Simulation summary

* Y2IrZnC (P4/mmm): r2SCAN meta-GGA shortest Ir–C bond length 1.92 angstrom, shortest Y–C bond length 2.49 angstrom, shortest Y–Zn bond length 3.15 angstrom
* orthorhombic Tl$_{2}$SrInCl$_{5}$ (thallium strontium indium chloride) (#36): r2SCAN+rVV10 shortest In–Cl bond length 2.83 angstrom, shortest Sr–Cl bond length 2.85 angstrom, shortest Tl–Cl bond length 3.00 angstrom